DFT results

trigonal Ti2C [R-3m] by DFT-PBE => volume of the conventional unit cell (hexagonal axes) 119.1 Å³, number of formula units Z 3
PtCo7La2Si2 [C2/m] by MACE-MPA-0 (machine-learned potential) => volume of the conventional unit cell 356.0 Å³, number of formula units Z 2
TiSiO4 [P21/c] by MACE-MPA-0 (machine-learned potential) => volume of the conventional unit cell 111.0 Å³, number of formula units Z 2
BiLiCl4 [Cmmm] by r2SCAN+rVV10 => volume of the conventional unit cell (12 atoms) 309.4 Å³
SnZnO2 [P4mm] by PBE+D3(BJ) => volume of the conventional unit cell 67.07 Å³, number of formula units Z 1
NbLaO4 [I41/a] by DFT-PBE => volume of the conventional unit cell 346.9 Å³, number of formula units Z 4
AlZn2CuSe4 [I-42m] by DFT-r2SCAN => volume of the conventional unit cell (Z = 2) 354.7 Å³, volume per atom 22.17 Å³
Pu2PaRb2S6 [C2/m] by r2SCAN+rVV10 => volume of the conventional unit cell (22 atoms) 675.4 Å³
C15 LaRh2 [Fd-3m] by DFT-PBE => volume of the conventional unit cell 456.2 Å³, number of formula units Z 8
BaSr2Zr3O9 [P-3m1] by DFT-r2SCAN => volume of the conventional unit cell 217.5 Å³, number of formula units Z 1
Ga3FeHf3 [C2/m] by DFT-r2SCAN => volume of the conventional unit cell 489.4 Å³, number of formula units Z 4
Zn2SnGeN4 [Pc] by DFT-HSE06 => volume of the conventional unit cell 198.2 Å³, number of formula units Z 2, volume per atom 12.39 Å³
Mo3ZrSi4 [Pmm2] by DFT-PBEsol => volume of the conventional unit cell (Z = 1) 122.0 Å³
Zn4Mn3Fe [P4/mmm] by PET-OMat-S (machine-learned potential) => volume of the conventional unit cell 106.6 Å³, number of atoms in the cell 8
AsS2 [C2/m] by PET-OMAD-S+D3(BJ) (machine-learned potential) (remark: doubtful: it relaxed to a cell whose proportions differ from the given one's by over 8%) => volume of the conventional unit cell (Z = 4) 245.5 Å³
Mg2Pb3S3Se2 [R-3m] by DFT-PBEsol => volume of the conventional unit cell (hexagonal axes, Z = 3) 704.1 Å³